formula & space group & case & functional & remark & result \\
\hline
BaCdAsF & P4/nmm & electrons & HSE06 + SOC & - & thermopower at 300 K for a doping level of 1e+18 cm⁻³ -359 μV K⁻¹; thermopower at 300 K for a doping level of 1e+19 cm⁻³ -175 μV K⁻¹; thermopower at 300 K for a doping level of 1e+20 cm⁻³ -56 μV K⁻¹ \\
trigonal ZrCu2P2 & P-3m1 & conduction-band electrons & r2SCAN + SOC & The undoped crystal's own electrons and holes change the coefficient by 10 μV/K or more up to 10²¹ per cm³ at 300 K, up to 10²¹ at 600 K and up to 10²¹ at 900 K, and the second set's often at heavier doping and lower temperature too. Those values hang on the overlap, and on giving electrons and holes the same relaxation time. r2SCAN can close a real gap. HSE06 gives these bands no gap & thermopower at 300 K for a doping level of 1e+18 cm⁻³ -2 μV K⁻¹; thermopower at 300 K for a doping level of 1e+19 cm⁻³ -2 μV K⁻¹; thermopower at 300 K for a doping level of 1e+20 cm⁻³ -3 μV K⁻¹; thermopower at 300 K for a doping level of 1e+21 cm⁻³ -5 μV K⁻¹ \\
cubic Sr3BiN & Pm-3m & conduction-band electrons & HSE06 + SOC & - & thermopower at 300 K for a doping level of 1e+18 cm⁻³ -394 μV K⁻¹; thermopower at 300 K for a doping level of 1e+19 cm⁻³ -207 μV K⁻¹; thermopower at 300 K for a doping level of 1e+20 cm⁻³ -76 μV K⁻¹ \\
ZnSnAs2 & P-4m2 & holes & HSE06 + SOC & - & thermopower at 300 K for a doping level of 1e+18 cm⁻³ 342 μV K⁻¹; thermopower at 300 K for a doping level of 1e+19 cm⁻³ 196 μV K⁻¹; thermopower at 300 K for a doping level of 1e+20 cm⁻³ 94 μV K⁻¹; thermopower at 300 K for a doping level of 1e+21 cm⁻³ 34 μV K⁻¹ \\